First-principles data

Formula	Symmetry	Functional	Result
InAl7As5Sb3	R3m	PET-OMat-S+D3(BJ) (machine-learned potential)	conventional cell volume (hexagonal axes, 48 atoms) 1237 Å³
trigonal Cd$_{2}$HgSeTe$_{2}$	P3m1	PET-MAD-S 1.6 (machine-learned potential)	conventional cell volume 199.1 Å³; number of atoms in the cell 6
trigonal molybdenum hemicarbide (Mo$_{2}$C)	P$\bar{3}$1m	r2SCAN	conventional cell volume 112.0 Å³; number of formula units Z 3; volume per atom 12.45 Å³
tetragonal LiPtSi	P4/nmm	PBE	conventional cell volume 103.9 Å³; number of atoms in the cell 6; volume per atom 17.31 Å³
tetragonal KEuO$_{2}$	I$\bar{4}$2d	PBE	conventional cell volume 346.4 Å³; number of formula units Z 4
orthorhombic Sc$_{2}$MoN$_{4}$	Pnma	r2SCAN	conventional cell volume (Z = 4) 362.9 Å³
Gd2MgPtO6	P21/c	r2SCAN	conventional cell volume (Z = 2) 235.0 Å³
CaO	F-43m	rigid-ion Morse (force field)	conventional cell volume (8 atoms) 148.6 Å³
monoclinic GeSi$_{3}$C$_{4}$	Cm	PET-MAD-S 1.6 (machine-learned potential)	conventional cell volume 178.6 Å³; number of formula units Z 2
monoclinic KNaIn$_{2}$F$_{6}$	Pc	r2SCAN+rVV10	conventional cell volume 310.2 Å³; number of formula units Z 2
cubic Ba$_{16}$PO$_{15}$	Im$\bar{3}$m	r2SCAN0	conventional cell volume (Z = 2) 1402 Å³
orthorhombic Mn$_{2}$CoGe$_{2}$	Pmma	r2SCAN	conventional cell volume (10 atoms) 143.2 Å³
L12 Pd$_{3}$Sn	-	RPBE	conventional cell volume 67.64 Å³; number of formula units Z 1
Y3Mg2Pd3	P63/mcm	r2SCAN	conventional cell volume (16 atoms) 348.6 Å³; volume per atom 21.79 Å³
trigonal Ti$_{3}$CrGa$_{2}$C$_{2}$	P3m1	r2SCAN	conventional cell volume 104.4 Å³; number of formula units Z 1
rhombohedral FeCo$_{4}$Ni$_{3}$	R3m	PBEsol	conventional cell volume (hexagonal axes) 251.6 Å³; number of formula units Z 3